DFT results

r²SCAN run on hexagonal titanium vanadium indium carbide TiVInC in P6_3mc, hexagonal finished: unit-cell volume (8 atoms) = 112.9 Å³
optB88-vdW run on trigonal Pt1 S3 Se1 Ti1 in P3m1, trigonal finished: cell volume = 119.2 Å³, number of formula units Z = 1
r2SCAN+D3(BJ)+SOC run on tetragonal magnesium cadmium telluride MgCdTe2 in I-42d, tetragonal finished: unit cell volume = 541.9 Å³, number of formula units Z = 4
r²SCAN run on tetragonal SrLa8Co4 intermetallic in I4/m, tetragonal finished: volume of the unit cell (26 atoms) = 829.1 Å³
LDA run on monoclinic mercury tungsten oxide Hg2WO4 in C2/c, monoclinic finished: unit cell volume (Z = 4) = 432.0 Å³
PET-OMat-S (machine-learned potential) run on orthorhombic CoPb2 intermetallic in Fddd, orthorhombic finished: unit cell volume (Z = 16) = 1050 Å³
r2SCAN+rVV10 run on rhombohedral hafnium tin oxide HfSnO3 in R-3, rhombohedral finished: conventional cell volume (hexagonal axes, Z = 6) = 510.3 Å³
GGA-PBEsol run on Sc2ZrIn in P4/mmm finished: unit cell volume (Z = 1) = 89.03 Å³
r²SCAN run on hexagonal titanium arsenide TiAs in P6_3/mmc, hexagonal finished: cell volume = 138.2 Å³, number of atoms in the cell = 8
GGA-PBEsol run on KNaCaSn in F-43m finished: conventional cell volume (16 atoms) = 479.0 Å³
HSEsol run on tetragonal lithium gallium vanadium oxide Li2GaVO4 in I-4, tetragonal finished: cell volume = 172.9 Å³, number of atoms in the cell = 16
r²SCAN run on hexagonal Ti6MnBi2 intermetallic in P-62m, hexagonal finished: volume of the conventional unit cell = 167.9 Å³, number of atoms in the cell = 9, volume per atom = 18.66 Å³